Calculated properties

At the the study of adsorption in HSE06+D4 (starting from r²SCAN's structures) level, a (1 1 0)-oriented surface of half-Heusler SnAuMg shows a HSE06-D4 E_ad of H of -0.177 eV.